Task: estimate the PBE0 result for monocalcium ferrite (space group I4_1/amd, No. 141).
Answer: magnetic moment per formula unit 0.00 μB

Q: What does r2SCAN give for KSb (space group P21/c)?
A: The magnetic moment per formula unit is 0.00 μB.

Q: What does r2SCAN give for WGdO4I (space group C2/m, No. 12)?
A: The magnetic moment per formula unit is 7.0 μB.

Q: What does r2SCAN give for ZnBa4O (space group C2/m, No. 12)?
A: The magnetic moment per formula unit is 0.00 μB.

Q: What does r2SCAN+U give for Cs3K2V3F11 (space group C2/m)?
A: The magnetic moment per formula unit is 0.00 μB.

Task: estimate the HSEsol result for zinc-blende magnesium selenide.
Answer: magnetic moment per formula unit 0.00 μB

Task: estimate the r2SCAN result for Cu2Li2O3 (space group Cmcm, No. 63) (remark: the magnetic order is undecided).
Answer: magnetic moment per formula unit 1.35 μB

Task: estimate the r2SCAN result for Mn4B3C (space group Pm, No. 6).
Answer: magnetic moment per formula unit 8.79 μB

Task: estimate the r2SCAN result for Mn5Nb2Ti3 (space group P4/mmm, No. 123).
Answer: magnetic moment per formula unit 2.43 μB

Q: What does PBE give for PdPtFe2 (space group P4/mmm, No. 123)?
A: The magnetic moment per formula unit is 6.58 μB.

Task: estimate the PBEsol result for Sr3MnBi2O9 (space group P-3m1) (remark: another spin order may be lower).
Answer: magnetic moment per formula unit 3.21 μB

Task: estimate the r2SCAN result for NbLi2O3 (space group Immm, No. 71).
Answer: magnetic moment per formula unit 0.00 μB

Task: estimate the r2SCAN result for GaW15 (space group Pm-3m, No. 221).
Answer: magnetic moment per formula unit 0.00 μB

Q: What does r2SCAN give for Gd2HfO5 (space group C2/c)?
A: The magnetic moment per formula unit is 0.00 μB.

Q: What does PBEsol give for Al2Cu6CoPt3 (space group Cm, No. 8) (remark: another spin order may be lower)?
A: The magnetic moment per formula unit is 1.48 μB.

Task: estimate the r2SCAN result for AlCa2SrO (space group P4/mmm, No. 123).
Answer: magnetic moment per formula unit 0.00 μB

Q: What does r2SCAN+U give for MnCdCs2Cl6 (space group P4/mmm, No. 123)?
A: The magnetic moment per formula unit is 0.00 μB.

Q: What does optPBE-vdW give for Co6Ti2ZrP6 (space group Fmmm, No. 69) (remark: another spin order may be lower)?
A: The magnetic moment per formula unit is 3.07 μB.

Task: estimate the LDA result for FeSbS2Te2 (space group P-6m2) (remark: another spin order may be lower).
Answer: magnetic moment per formula unit 1.24 μB

Task: estimate the r2SCAN+U+rVV10 result for TiRb3Cl6 (space group P-1, No. 2).
Answer: magnetic moment per formula unit 1.0 μB

Q: What does r2SCAN give for La6PdAu2 (space group P21/c)?
A: The magnetic moment per formula unit is 1.22 μB.

Task: estimate the HSE06 result for Pt6CrNb (space group P-6m2, No. 187) (remark: another spin order may be lower).
Answer: magnetic moment per formula unit 3.29 μB

Task: estimate the vdW-DF result for CuAs2O6 (space group P-1, No. 2) (remark: another spin order may be lower).
Answer: magnetic moment per formula unit 1.00 μB

Q: What does r2SCAN give for ZrCaSiO5 (space group C2/c, No. 15)?
A: The magnetic moment per formula unit is 0.00 μB.